Simulation summary

With r2SCAN, we obtain for melt-quenched amorphous Zr64Cu36 (at.%) (remark: a learned potential made the glass; this method failed its lab check) a total thermal conductivity (T = 600 K) of 9.83 W/(m K).
With r2SCAN, we obtain for rhombohedral Ca3IrO6 [R-3, no. 148] a total magnetic moment per atom of 0.00 μB/atom.
Calculations on the (10-11) facet of rhombohedral Sc6ReO12 [R-3, no. 148] (11.7 Å thick film) with vdW-DF-cx yield a surface ionization potential (IP) of 4.42 eV.
Calculations on rhombohedral TlSmTe2 [R-3m, no. 166] (temp. 300 K) with r²SCAN+rVV10 yield a phononic part of the thermal conductivity of 1.3 W/(m K), a kL (no isotope scattering) of 1.3 W/(m K), a lattice thermal conductivity κL for 100 nm grains of 0.97 W/(m K), a thermal diffusivity due to phonons of 1.1 mm²/s, an isochoric volumetric heat capacity of 1.16 MJ/(m³ K) and a heat-capacity-weighted relative anharmonic linewidth (% of phonon frequency) of 3.4.
With r²SCAN+rVV10, we obtain for CaY2Te3 [P-3m1] a visible light transmittance of a 10 nm film of 82 %, a width of the photon-energy range with hyperbolic dispersion of 0.51 eV and an average interband contribution to Im(ε) in the 800–2500 nm range of 12.
With r2SCAN, we obtain for Rh3IrCu [P-1] an unscreened plasma frequency of 3.95 eV, an rms Fermi velocity ⟨v_F²⟩^(1/2) of 2.72 ×10⁵ m/s, a ρ·λ of 9.52 ×10⁻¹⁶ Ω m², a minimum plasma frequency of 3.40 eV, a ħω_p (max) of 4.76 eV and an electrical resistivity times electron mean free path (ρ·λ) for transport along the best axis of 7.35 ×10⁻¹⁶ Ω m².
Calculations on the Al_Co defect in tetragonal ZrNbCoSi2 [I-4m2, no. 119] (1 out of 5) with PBEsol+DMFT yield a largest long-lived d-shell local moment in the paramagnetic state of 0.688 μB and a largest equal-time local magnetic moment of any d shell of 1.737 μB.
Calculations on the 121Sb Mössbauer parameters of cubic Gd3Cu3Sb4 [I-43d, no. 220] with r2SCAN yield a δIS (Sb, rel. to InSb) of 1.17 mm/s, an electric quadrupole interaction parameter eQV_zz for antimony of 7.32 mm/s, a principal component of the electric field gradient at the antimony site of -16.7 ×10²¹ V/m² and a quadrupole asymmetry parameter for antimony of 0.01.
Calculations on layered perovskite Rb2MgF4 with LDA yield a min. optical phonon freq. at Γ (imag. as negative) of 90.29 cm-1.
Calculations on hexagonal La2NiPtP2 [P-6m2, no. 187] with r2SCAN yield an average interband contribution to Im(ε) in the 800–2500 nm range of 19.
Calculations on glassy Ge15As35Se50 (at.%) with r²SCAN+rVV10 (remark: a learned potential made the glass; its conductivities tend to be high) yield a Cahill-Pohl minimum thermal conductivity at room temperature of 0.29 W/(m K), a high-T Cahill-Watson-Pohl minimum thermal conductivity of 0.29 W/(m K), a longitudinal sound speed cL of 2.38 km s⁻¹ and a transverse sound speed cT of 1.30 km s⁻¹.
With PET-OMAD-S (machine-learned potential), we obtain for 3R-LaCuO2 (biaxially strained by -1.2% in the (0001) plane) a strain energy of 2.598 meV/atom and a mean in-plane stress σ∥ (positive = tensile) of -1.619 GPa.
Calculations on orthorhombic TiRhP [Pnma, no. 62] with r2SCAN yield a Fermi-level density of states of 0.14 per eV per atom.
Calculations on trigonal ScInAlN3 [P3m1, no. 156] with r2SCAN yield an average volume per atom of 10.8 Å³ per atom.
Calculations on holes in CaH2P2O7 [C2/c] with r²SCAN + spin-orbit coupling (remark: The holes are so heavy that they may hop rather than move in bands, which the calculation assumes) yield an absolute Seebeck coefficient S(T = 300 K) at doping level N = 1e+18 cm⁻³ of 763 μV K⁻¹, an absolute Seebeck coefficient S(T = 300 K) at doping level N = 1e+19 cm⁻³ of 565 μV K⁻¹, an absolute Seebeck coefficient S(T = 300 K) at doping level N = 1e+20 cm⁻³ of 367 μV K⁻¹ and an absolute Seebeck coefficient S(T = 300 K) at doping level N = 1e+21 cm⁻³ of 172 μV K⁻¹.
Calculations on triclinic Ca2MnCrO6 [P-1, no. 2] with r²SCAN+U yield an elastic stiffness constant C44 of 128 GPa, an elastic stiffness constant C55 of 115 GPa, an elastic stiffness constant C66 of 94.0 GPa, an elastic stiffness constant C14 of -1.6 GPa, an elastic stiffness constant C15 of -0.8 GPa and an elastic stiffness constant C16 of -5.9 GPa.
With MS2, we obtain for trigonal RbKSeS [P3m1, no. 156] (keeping the CsKSeS lattice) a computed VBM–CBM gap of 1.50 eV.
Calculations on the V_Ge defect in argutite (GeO2) with HSE06 yield a ZPL of the conduction-band-to-defect transition (initial charge state -3) of 1.70 eV, a Franck-Condon shift dFC for capture of an electron by a center of charge -3 of 1.46 eV, an average phonon energy ⟨ħω⟩ for electron trapping at a defect of charge -3 of 61 meV, a lower-bound estimate of the Huang–Rhys parameter S for electron trapping in charge state -3 of 23.7 and a classical NMP barrier (e⁻ capture, initial charge state -3) of 0.01 eV.
Calculations on triclinic C14H12ClIN2O3 [P-1, no. 2] with r²SCAN+rVV10 yield an electron density-of-states effective mass of 4.9 m0, a Nc at room temperature of 2.7e+20 cm⁻³, an E_CB2 − E_CB1 of 0.00 eV, a hole effective mass mh* of 8.3 m0, a density-of-states mass md* for holes of 5.2 m0 and an effective density of states for holes at room temperature of 3e+20 cm⁻³.
Calculations on tetragonal WRh5Zn4 [P4/mmm, no. 123] with r2SCAN yield a formation energy per atom of -0.38 eV atom⁻¹.
With r²SCAN+rVV10, we obtain for orthorhombic LiBaYSe3 [Cmcm, no. 63] a compression modulus of 47 GPa.
With r2SCAN, we obtain for orthorhombic ZrAgZnIn [Pmmm, no. 47] a Zr 4d contribution to N(EF) in states per eV per Zr atom of 1.69, an Ag 4d contribution to N(EF) in states per eV per Ag atom of 0.14, a Zn 3d contribution to N(EF) in states per eV per Zn atom of 0.013, an In 5s contribution to N(EF) in states per eV per In atom of 0.015 and an In 5p contribution to N(EF) in states per eV per In atom of 0.34.
With r²SCAN+rVV10, we obtain for tetragonal CuMn2InSe4 [I-42m, no. 121] (temp. 300 K) a phonon thermal conductivity along the a axis of 5.3 W/(m K), a b-axis lattice thermal conductivity of 5.3 W/(m K) and a lattice part of the thermal conductivity along c of 5.3 W/(m K).
With r²SCAN+U, we obtain for alpha-LiVO(PO4) an energy above the convex hull of 11 meV/atom and a calculated density of 3.31 g/cc.
With r²SCAN+rVV10, we obtain for triclinic C8H16N2O12Se2V2 [P-1, no. 2] an average volume of nitrogen atoms by Bader partitioning of 8.5 Å3, an average volume of hydrogen atoms by Bader partitioning of 5.3 Å3, an average volume of vanadium atoms by Bader partitioning of 7.3 Å3, an average volume of carbon atoms by Bader partitioning of 7.6 Å3, an average volume of oxygen atoms by Bader partitioning of 15.4 Å3 and an average volume of selenium atoms by Bader partitioning of 16.5 Å3.
Calculations on tetragonal CuMg2GaSe4 [I-42m, no. 121] with r2SCAN yield an rms displacement of Se along c at 298 K of 0.104 Å and a r.m.s. amplitude of thermal vibration of Se transverse to the c-axis at T = 298 K of 0.106 Å.
With r²SCAN+rVV10, we obtain for a film of tetragonal WSi2(001) on cubic CaTe(100) (remark: this method failed a lab check: work of separation) a W_sep of 1.01 J/m².
Calculations on cubic ScCu4In [F-43m, no. 216] (+2.4% strain applied along the [001] axis) with HSE03 (remark: without LO-TO splitting) yield a highest Γ-point phonon frequency of 285 cm-1.
Calculations on monoclinic Li2CuP2O7 [C2/c, no. 15] with r²SCAN+U yield a distance between the nearest phosphorus and oxygen atoms of 1.49 Å, a distance between the nearest lithium and oxygen atoms of 1.89 Å and a distance between the nearest copper and oxygen atoms of 1.93 Å.
With r2SCAN, we obtain for orthorhombic HfFe4Si2 [Pnnm, no. 58] an elastic stiffness constant C11 of 222 GPa, an elastic stiffness constant C12 of 152 GPa, an elastic stiffness constant C13 of 150 GPa, an elastic stiffness constant C22 of 247 GPa, an elastic stiffness constant C23 of 78.3 GPa and an elastic stiffness constant C33 of 264 GPa.
Calculations on Sr hopping between interstitial positions in hexagonal Sr3Co(CN)3 [P6_3/m, no. 176] (ion charge: 2, path: the easiest) with HSE06 on a learned potential's paths yield a migration energy of 0.87 eV.
Calculations on hexagonal CaNi2Rh3 [P6/mmm, no. 191] with r2SCAN yield an imaginary dielectric function ε2 (interband only) at 3 eV of 10 and an imaginary dielectric function ε2 (interband only) at 5 eV of 6.4.